* Ti3AlC2 (0001) (P63/mmc) on AlGaN2 (010) (Pmc21) [wurtzite (10-10)]: r2SCAN+rVV10 (remark: this method failed a lab check: work of separation) work of separation W_sep 4.02 J m⁻²
* F-43m AlP(110) on R-3c Ga2O3(01-12): r2SCAN+rVV10 work of separation W_sep 1.28 J m⁻², shortest interatomic distance across the interface 1.71 Å, interfacial dipole energy 0.850 eV
* Bi2O2Se (103) (I4/mmm) on CdS (110) (F-43m): r2SCAN+rVV10 work of separation W_sep 0.75 J m⁻², shortest interatomic distance across the interface 2.24 Å, interfacial dipole energy -0.51 eV
* CaAg (001) (Cmcm) on CaTa4O11 (11-20) (P6322): r2SCAN+rVV10 (remark: this method failed a lab check: work of separation) work of separation W_sep 1.74 J m⁻²
* P-4m2 InGaSb2(100) [zincblende (110)] on R-3m Sb2Te3(0001): r2SCAN+rVV10 work of separation W_sep 0.237 J m⁻², shortest interatomic distance across the interface 3.35 Å
* NaF (100) (Fm-3m) on Ba2SnO4 (001) (I4/mmm): r2SCAN+rVV10 work of separation W_sep 0.415 J m⁻², shortest interatomic distance across the interface 2.37 Å, interfacial dipole energy 0.0749 eV
* I4/m Zr5Te4(110) on Pm-3m PbTiO3(100): r2SCAN+rVV10 (remark: this method failed a lab check: work of separation) work of separation W_sep 1.45 J m⁻²
* AgMg (110)/TiAl-terminated Ti3AlN (001) (antiperovskite type): r2SCAN+rVV10 work of separation W_sep 2.19 J m⁻², metal–substrate work of adhesion Wa (not exceeding 2σ_metal) 2.18 J m⁻², Young's contact angle 0 deg, interfacial separation 2.39 Å
* P-3m1 Ge2Sb2Te5(0001) on P4/nmm LaOF(101): r2SCAN+rVV10 work of separation W_sep 0.377 J m⁻², shortest interatomic distance across the interface 3.43 Å, interfacial dipole energy 0.112 eV
* bilayer Cu3Se2O6Cl2: r2SCAN+rVV10 ideal work of separation 0.288 J m⁻², interfacial shear stiffness 23.7 GPa/nm, vertical separation Δz from the lower layer's top atom to the upper layer's bottom atom 1.83 Å
* SiTe2 (10-10) (P-3m1) on HfZrO4 (101) (P-1) [baddeleyite (-101)], coincidence cell 2: r2SCAN+rVV10 (remark: this method failed a lab check: work of separation) work of separation W_sep 0.472 J m⁻²
* Fe3Si (110) (Fm-3m) on AlGaAs2 (100) (P-4m2) [zincblende (110)]: r2SCAN+rVV10 (remark: this method failed a lab check: work of separation) work of separation W_sep 2.36 J m⁻²